Q: What does r2SCAN+SOC give for electrons as charge carriers in orthorhombic yttrium scandate (space group Ibca)?
A: The highest power factor normalised by the relaxation time at 300 K is 3.5 ×10¹⁰ W/(m K² s), the highest power factor normalised by the relaxation time at 600 K is 9.3 ×10¹⁰ W/(m K² s) and the highest power factor normalised by the relaxation time at 900 K is 14 ×10¹⁰ W/(m K² s).

Q: What does r2SCAN+SOC give for holes in tetragonal Mg2SnSiP4 (space group I-4)?
A: The highest power factor normalised by the relaxation time at 300 K is 28 ×10¹⁰ W/(m K² s), the highest power factor normalised by the relaxation time at 600 K is 63 ×10¹⁰ W/(m K² s) and the highest power factor normalised by the relaxation time at 900 K is 78 ×10¹⁰ W/(m K² s).

Q: What does HSE06+SOC give for electrons in α-Ca(BH4)2 (space group Fddd)?
A: The highest power factor normalised by the relaxation time at 300 K is 3.6 ×10¹⁰ W/(m K² s), the highest power factor normalised by the relaxation time at 600 K is 9.9 ×10¹⁰ W/(m K² s) and the highest power factor normalised by the relaxation time at 900 K is 17 ×10¹⁰ W/(m K² s).

Q: What does r2SCAN+SOC give for holes in triclinic BaSbSe2F (space group P-1) (remark: The undoped crystal's own electrons and holes change the coefficient by 10 μV/K or more up to 10¹⁸ per cm³ at 900 K, and the second set's often at heavier doping and lower temperature too. Those values hang on the gap, and on giving electrons and holes the same relaxation time. r2SCAN usually makes a gap too narrow. HSE06 gives these bands a gap of 1.77 eV)?
A: The highest power factor normalised by the relaxation time at 300 K is 8.9 ×10¹⁰ W/(m K² s), the highest power factor normalised by the relaxation time at 600 K is 14 ×10¹⁰ W/(m K² s) and the highest power factor normalised by the relaxation time at 900 K is 14 ×10¹⁰ W/(m K² s).

Q: What does HSE06+SOC give for holes in tetragonal Sr3Sc2O6 (space group I4/mmm)?
A: The highest power factor normalised by the relaxation time at 300 K is 6.0 ×10¹⁰ W/(m K² s), the highest power factor normalised by the relaxation time at 600 K is 15 ×10¹⁰ W/(m K² s) and the highest power factor normalised by the relaxation time at 900 K is 29 ×10¹⁰ W/(m K² s).

Task: estimate the r2SCAN+SOC result for electrons as charge carriers in monoclinic lanthanum niobate (space group P2/c).
Answer: highest power factor normalised by the relaxation time at 300 K 10 ×10¹⁰ W/(m K² s), highest power factor normalised by the relaxation time at 600 K 20 ×10¹⁰ W/(m K² s) and highest power factor normalised by the relaxation time at 900 K 25 ×10¹⁰ W/(m K² s)

Task: estimate the HSE06+SOC result for holes in cubic ordered In0.25Al0.75Sb (space group P-43m).
Answer: highest power factor normalised by the relaxation time at 300 K 5.4 ×10¹⁰ W/(m K² s), highest power factor normalised by the relaxation time at 600 K 16 ×10¹⁰ W/(m K² s) and highest power factor normalised by the relaxation time at 900 K 34 ×10¹⁰ W/(m K² s)

Q: What does r2SCAN+SOC give for electrons as charge carriers in tetragonal thallium monoselenide (remark: The undoped crystal's own electrons and holes change the coefficient by 10 μV/K or more up to 10¹⁸ per cm³ at 300 K, up to 10¹⁹ at 600 K and up to 10²⁰ at 900 K, and the second set's often at heavier doping and lower temperature too. Those values hang on the gap, and on giving electrons and holes the same relaxation time. r2SCAN usually makes a gap too narrow. HSE06 gives these bands a gap of 0.44 eV)?
A: The maximum power factor per unit relaxation time (PF/τ) for Seebeck magnitudes ≥ 100 μV/K at 300 K is 8.0 ×10¹⁰ W/(m K² s) and the maximum power factor per unit relaxation time (PF/τ) for Seebeck magnitudes ≥ 100 μV/K at 600 K is 26 ×10¹⁰ W/(m K² s).

Q: What does HSE06+SOC give for electrons as charge carriers in tetragonal potassium tetrabromopalladate(II) (space group P4/mmm)?
A: The highest power factor normalised by the relaxation time at 300 K is 7.1 ×10¹⁰ W/(m K² s), the highest power factor normalised by the relaxation time at 600 K is 20 ×10¹⁰ W/(m K² s) and the highest power factor normalised by the relaxation time at 900 K is 30 ×10¹⁰ W/(m K² s).

Task: estimate the HSE06+SOC result for holes in orthorhombic AgHg2BS4 (space group Pmn2_1).
Answer: highest power factor normalised by the relaxation time at 300 K 9.1 ×10¹⁰ W/(m K² s), highest power factor normalised by the relaxation time at 600 K 23 ×10¹⁰ W/(m K² s) and highest power factor normalised by the relaxation time at 900 K 35 ×10¹⁰ W/(m K² s)

Q: What does r2SCAN+SOC give for holes in Sr2GaNbO6 (space group I4/m)?
A: The highest power factor normalised by the relaxation time at 300 K is 30 ×10¹⁰ W/(m K² s), the highest power factor normalised by the relaxation time at 600 K is 60 ×10¹⁰ W/(m K² s) and the highest power factor normalised by the relaxation time at 900 K is 75 ×10¹⁰ W/(m K² s).

Q: What does HSE06+SOC give for holes in tetragonal CsSn2Cl5 (space group I4/mcm)?
A: The highest power factor normalised by the relaxation time at 300 K is 13 ×10¹⁰ W/(m K² s), the highest power factor normalised by the relaxation time at 600 K is 16 ×10¹⁰ W/(m K² s) and the highest power factor normalised by the relaxation time at 900 K is 16 ×10¹⁰ W/(m K² s).